First-principles data

Q: What does r2SCAN give for Sc2Zr3Ni2 (C2/m)?
A: The stiffness coefficient c44 is 38.8 GPa, the stiffness coefficient c55 is 31.0 GPa, the stiffness coefficient c66 is 44.4 GPa, the stiffness coefficient c15 is -0.2 GPa, the stiffness coefficient c25 is -3.0 GPa and the stiffness coefficient c35 is -2.7 GPa.

Q: What does r²SCAN+rVV10 shifted to the HSE06 gap give for Cs4CaGe3Br12 (Im-3m)?
A: The absorption coefficient at 589 nm from direct transitions is 0.00 per μm and the ideal solar cell efficiency for a 0.5 μm thick absorber with direct absorption only is 19.2 %.